Task: estimate the ensemble Monte Carlo (on r2SCAN's valleys corrected by HSE06) result for tetragonal Hg3S4Se2Zn3 (P-4m2) (bands: hse06, direction: fastest, kelvin: 300, field: 100, length: 50).
Answer: maximum drift velocity of electrons 1.91 10⁷ cm/s, field at which electrons reach 90% of their maximum velocity 26 kV/cm, field at the electrons' peak velocity 33 kV/cm, fall of the electrons' velocity between the field of its maximum and twice that field 29 %, drift velocity of electrons at 100 kV/cm 1.08 10⁷ cm/s and mean energy of electrons at 100 kV/cm 1.182 eV

Q: What does ensemble Monte Carlo (on r2SCAN's valleys corrected by HSE06, with an input set by hand) give for monoclinic ordered Mg0.8Zn0.2O (C2/m) (bands: hse06, direction: fastest, kelvin: 300, field: 143, length: 50, mass: 0.22, alpha: 0.5, screening: 0.1548, deformation: 0.5) (remark: with an input chosen by hand)?
A: The maximum drift velocity of electrons is 2.99 10⁷ cm/s, the field at which electrons reach 90% of their maximum velocity is 300 kV/cm, the drift velocity of electrons at 143 kV/cm is 1.95 10⁷ cm/s, the mean energy of electrons at 143 kV/cm is 0.081 eV, the mean velocity of electrons over their first 50 nm at 143 kV/cm is 1.84 10⁷ cm/s and the electron mobility along the field by Monte Carlo is 630 cm²/(V s).

Task: estimate the ensemble Monte Carlo (on r2SCAN's valleys corrected by HSE06) result for In4AsP3 (P-43m).
Answer: maximum drift velocity of electrons 2.741 10⁷ cm/s and mean velocity of electrons over their first 50 nm at 100 kV/cm 5.48 10⁷ cm/s

Q: What does ensemble Monte Carlo (on r2SCAN's valleys corrected by HSE06) give for triclinic RbS3Sn (P-1) (remark: still rising where the simulation ends)?
A: The maximum drift velocity of electrons is 0.833 10⁷ cm/s.